Nb$_{2}$TiZnO$_{8}$ in #3 by HSE06 → theoretical lowest direct bandgap 4.20 eV
Bi3GaS6 in Cmc21, Ga vacancy, in the growth that favours it most by r²SCAN+rVV10 with HSE06 band edges (remark: further charges may be stable) → E$_{f}$(q = +3, E$_{F}$ = E$_{VBM}$) -1.91 eV, E$_{f}$(q = +2, E$_{F}$ = E$_{VBM}$) -0.57 eV, E$_{f}$(q = +1, E$_{F}$ = E$_{VBM}$) 0.09 eV, E$_{f}$(q = 0, E$_{F}$ = E$_{VBM}$) 2.22 eV, E$_{f}$(q = -1, E$_{F}$ = E$_{VBM}$) 2.37 eV, E$_{f}$(q = -2, E$_{F}$ = E$_{VBM}$) 4.09 eV
CuC$_{5}$NH$_{3}$I$_{4}$ in #2 by r²SCAN+rVV10 shifted to the HSE06 gap → zero-frequency electronic refractive index 2.23, high-frequency relative permittivity 4.98, refractive index at 589 nm 2.70, static electronic birefringence 0.671, birefringence at 589 nm 1.409, direct absorption edge (α = 1 μm⁻¹) 2.08 eV
Nb$_{13}$NaO$_{33}$ in #12 by r2SCAN → m*$_{DOS}$ (electrons) 1.6 m_0, effective density of states in the conduction band at 300 K 5e+19 per cm³, splitting between the lowest and second-lowest conduction bands 0.09 eV, m$_{h}$* 7.6 m_0, hole DOS mass m$_{dh}$ 6.6 m_0, valence band effective density of states N$_{v}$ at 300 K 4.3e+20 per cm³
BaIn4F12 in Im-3m by HSE06 → theoretical band gap with SOC 0.00 eV
YNiSb in F-43m, at 300 K by r2SCAN → 50% quantile of the κ$_{L}$-weighted phonon frequency distribution 98 1/cm, 90% quantile of the κ$_{L}$-weighted phonon frequency distribution 142 1/cm
ZnCd$_{2}$MgSb$_{4}$ in #7, temperature: 300 by r2SCAN → lattice thermal conductivity along the most conductive direction at 300 K (BTE, r2SCAN) 1.37 W/m·K, mean κ$_{lat}$ at 300 K with no phonon–isotope scattering (r2SCAN phonon BTE) 1.21 W/m·K, 4-phonon to total scattering rate ratio for heat-carrying modes (phonon BTE, r2SCAN, 300 K) 10.3 %, thermal-conductivity-weighted median phonon mean free path at 300 K from r2SCAN BTE calculations 88.0 nm, a-axis lattice thermal conductivity at 300 K (r2SCAN, phonon BTE) 1.11 W/m·K, lattice thermal conductivity along the b axis at 300 K (BTE, r2SCAN) 1.16 W/m·K
V$_{2}$Ga$_{5}$/InGaP$_{2}$(001) Schottky contact by r²SCAN with HSE06 band edges (remark: this method failed its lab check) → Schottky barrier to the conduction band 0.80 eV, Schottky barrier to the valence band 0.94 eV
Ge(SO$_{4}$)$_{2}$·2H$_{2}$O in #14 by r²SCAN+rVV10 → 3p orbital population per S atom (occupied states) 1.3, occupied S 3p band centre relative to the VBM -6.12 eV, 2p orbital population per O atom (occupied states) 4.9, occupied O 2p band centre relative to the VBM -3.21 eV
ZnNaCs$_{2}$F$_{6}$ in #225, at 16 GPa by r2SCAN → lowest Γ-point phonon frequency excluding acoustic modes (imaginary reported as negative) 92.94 1/cm
nickel hydrazinium sulfate in #2, (001) surface plane, H-terminated, with H and 2 O beneath by r²SCAN+U+rVV10 → Ni magnetic moment (topmost sites, within atomic spheres) 1.71 Bohr magnetons
CaCo(CO3)2 in R-3, at 300 K by r²SCAN+U → lattice thermal conductivity along the a axis 6.0 W/m·K, lattice thermal conductivity along the b axis 6.0 W/m·K, κ$_{L}$ along c 5.0 W/m·K
Sn$_{3}$Pt$_{4}$Sr$_{2}$Sb in #115 by r2SCAN → Fermi-level DOS projected onto Sr 4d orbitals (per eV per Sr atom) 0.39, Fermi-level DOS projected onto Pt 5d orbitals (per eV per Pt atom) 0.29, Fermi-level DOS projected onto Sn 5s orbitals (per eV per Sn atom) 0.068, Fermi-level DOS projected onto Sn 5p orbitals (per eV per Sn atom) 0.51, Fermi-level DOS projected onto Sb 5s orbitals (per eV per Sb atom) 0.062, Fermi-level DOS projected onto Sb 5p orbitals (per eV per Sb atom) 0.28
C21H13BF2N2S in P-1 by r²SCAN+rVV10 → electron effective mass along a direction 12° from [10$\bar{1}$] 2.7 m_0, electron effective mass along a direction 30° from [111] 5.4 m_0, effective mass of electrons at an angle of 8° to the crystallographic b axis 8.5 m_0
NbHf$_{3}$C$_{2}$N$_{2}$ in #187 by PBEsol → lowest Γ-point phonon frequency excluding acoustic modes (imaginary reported as negative) 96.04 1/cm, phonon-limited basal-plane resistivity at 300 K 29.08 μΩ·cm, c-axis electron-phonon resistivity at 300 K 24.11 μΩ·cm, electron-phonon coupling parameter 0.333, electron mean free path at 300 K 8.149 nm
Re$_{3}$TiSc$_{2}$ in #166 by the Boltzmann equation for a metal (r²SCAN, scaled by Ziman's formula, with PBEsol's spin-orbit correction) → phonon contribution to the resistivity at 77 K from Ziman's formula with the r2SCAN functional and any spin-orbit coupling (SOC) correction 3.53 μΩ·cm
Ga$_{3}$InO$_{6}$ in #8, interstitial Ga (Ga$_{i}$), in the growth that favours it most by r²SCAN with HSE06 band edges (remark: further charges may be stable; The perfect crystal gains by a distortion that a defect or a carrier set off in another calculation, so it is probably unstable at 0 K, and these numbers are for the undistorted form) → E$_{f}$(q = +3, E$_{F}$ = E$_{VBM}$) -7.56 eV, E$_{f}$(q = +2, E$_{F}$ = E$_{VBM}$) -4.38 eV, E$_{f}$(q = 0, E$_{F}$ = E$_{VBM}$) 2.22 eV
Sr2AgIrO6 in P-1 by r2SCAN → convex hull distance ΔE$_{hull}$ 28 meV/atom, crystal binding energy relative to isolated atoms 4.73 eV per atom, volumetric mass density 6.91 g/cm^3, energy of formation including the spin-orbit interaction -1.676 eV per atom
W$_{5}$Ta$_{2}$ in #12 by SevenNet-0 (machine-learned potential) → Voigt–Reuss–Hill shear modulus 51.78 GPa, Young's modulus (Voigt–Reuss–Hill average) 146.7 GPa, isotropic Poisson ratio (VRH) 0.417, isotropic aggregate V$_{P}$ 4.468 km/s, speed of sound (shear waves, polycrystal) 1.687 km/s, Debye temperature from elastic wave velocities 222.9 K
VSe in P63/mmc, -1.2% biaxial strain in the (10-10) plane by PBEsol (remark: not the ground state) → density of states N(E) averaged over approximately E$_{F}$ ± 0.2 eV 0.945 states/eV per atom, ⟨v$_{F}$⟩ 2.223 10⁵ m/s, spin polarisation near the Fermi level 38.12 %, max. atomic spin moment m$_{s}$ 1.759 Bohr magnetons, strain energy 1.723 meV/atom, avg. in-plane stress (+ = tension) -1.523 GPa
Nb$_{5}$KO$_{13}$ in #69, (100) surface plane by r2SCAN → surface ionization potential (IP) 6.27 eV
alpha-triphosphorus pentanitride in #15 by r2SCAN → first-neighbor distance r(P–N) 1.55 Å
Al4CO4 in Cmc21, O on C's site by r²SCAN with HSE06 band edges → E$_{ZPL}$ (hole capture, initial charge +1) 2.99 eV, relaxation energy for hole capture in charge state +1 1.73 eV, avg. phonon energy (h⁺ capture at q = +1) 67 meV, S (Huang–Rhys, lower bound) for h⁺ capture at q = +1 26.1, classical nonradiative hole-trapping barrier (defect charge +1 before capture) 0.23 eV, peak emission energy E$_{em}$ for hole capture at charge +1 (if radiative) 1.26 eV
Cs3B6H12S4Br in P63mc, at 300 K by r2SCAN → median group velocity v$_{g}$ of the heat carriers 1.5 km/s